DFT results

formula	symmetry	functional	result
CoPd2Pt2	I4mm	SevenNet-l3i5 (machine-learned potential)	wavenumber of the lowest-lying optical phonon at the Brillouin zone centre (negative if imaginary) 57.73 cm⁻¹
rhombohedral potassium niobium oxide	R3m	r2SCAN	max. EO coefficient rij 40.4 pm/V; maximum n³r 426 pm/V; maximum electro-optic figure of merit n³r/ε (ε along the field) 14.6 pm/V